Simulation summary

orthorhombic Co<sub>3</sub>Si [Pnma] / r2SCAN / volume per atom: 10.6 Å^3/atom
monoclinic LaYTa<sub>2</sub>O<sub>8</sub> [P2], +2.4% biaxial strain parallel to (001) / SevenNet-0+D3(BJ) (machine-learned potential) / volume per atom: 13.5 Å^3/atom